First-principles data

With r²SCAN+rVV10, we obtain for BaAs (#189) an rms vibrational amplitude of barium along a single axis at T = 298 K of 0.109 Å and an rms vibrational amplitude of arsenic along a single axis at T = 298 K of 0.115 Å.

Calculations on Tb2OSeF2 (#176) with r2SCAN yield an rms vibrational amplitude of terbium along a single axis at T = 298 K of 0.068 Å, an rms vibrational amplitude of oxygen along a single axis at T = 298 K of 0.074 Å, an rms vibrational amplitude of selenium along a single axis at T = 298 K of 0.077 Å and an rms vibrational amplitude of fluorine along a single axis at T = 298 K of 0.088 Å.

With r2SCAN, we obtain for Gd6BiO12 (#148) an rms vibrational amplitude of gadolinium along a single axis at T = 298 K of 0.067 Å, an rms vibrational amplitude of bismuth along a single axis at T = 298 K of 0.056 Å and an rms vibrational amplitude of oxygen along a single axis at T = 298 K of 0.082 Å.

With r2SCAN, we obtain for In6ReO12 (#148) an rms vibrational amplitude of indium along a single axis at T = 298 K of 0.080 Å, an rms vibrational amplitude of rhenium along a single axis at T = 298 K of 0.058 Å and an rms vibrational amplitude of oxygen along a single axis at T = 298 K of 0.094 Å.

With r2SCAN, we obtain for Cs3AuGe4 (Pmmn) an rms vibrational amplitude of cesium along a single axis at T = 298 K of 0.194 Å, an rms vibrational amplitude of gold along a single axis at T = 298 K of 0.141 Å and an rms vibrational amplitude of germanium along a single axis at T = 298 K of 0.152 Å.

With r²SCAN+rVV10, we obtain for Pd3V2S8 (#164) an rms vibrational amplitude of palladium along a single axis at T = 298 K of 0.124 Å, an rms vibrational amplitude of vanadium along a single axis at T = 298 K of 0.122 Å and an rms vibrational amplitude of sulfur along a single axis at T = 298 K of 0.137 Å.

Calculations on Mg2OS (#59) with r2SCAN yield an rms vibrational amplitude of magnesium along a single axis at T = 298 K of 0.087 Å, an rms vibrational amplitude of oxygen along a single axis at T = 298 K of 0.071 Å and an rms vibrational amplitude of sulfur along a single axis at T = 298 K of 0.079 Å.